SevenNet-0 (machine-learned potential) run on VMo₂ [I4/mmm, tetragonal] finished: volume of the unit cell = 90.05 Å³, number of atoms in the cell = 6
DFT (PBEsol) run on Bi₃Sb₅O₁₄ [P1, triclinic] finished: unit cell volume (Z = 1) = 330.4 Å³
hybrid DFT (HSE06) run on BaCaPb₄ [Pnma, orthorhombic] finished: cell volume V = 815.6 Å³, number of formula units Z = 4
DFT (PBEsol) run on TlSb₂ [P6/mmm, hexagonal] finished: unit cell volume = 82.98 Å³, number of atoms in the cell = 3
DFT (r2SCAN) run on Ba₂Ca(BO₃)₂ [C2/m, monoclinic] finished: conventional cell volume (22 atoms) = 304.5 Å³, volume per atom = 13.84 Å³
PBE+U run on Rb₂K₂Ni₃O₆ [C2/m, monoclinic] finished: unit cell volume = 459.2 Å³, number of formula units Z = 2
rigid-ion Morse (force field) run on GeSi₃O₈ [P2/m, monoclinic] finished: volume of the conventional unit cell = 103.3 Å³, number of formula units Z = 1, volume per atom = 8.606 Å³
DFT (r2SCAN) run on Ni₇Al₆Si₂ [R3̄m, rhombohedral] finished: unit cell volume (hexagonal axes) = 542.2 Å³, number of atoms in the cell = 45, volume per atom = 12.05 Å³